Calculated properties

rhombohedral Mg4ZnGa2 in R-3m
functional: r²SCAN
colour CIELAB (L*): 90
colour CIELAB (a*): -2
colour CIELAB (b*): 2
colour CIELAB (C*): 3

Hf2SnSe6, substitutional vanadium on the Sn site in a sheet, sublattice concentration 1/4
functional: r²SCAN
calculated widest gap near the Fermi level: 0.217 eV
calculated gap between filled and empty levels: 0.217 eV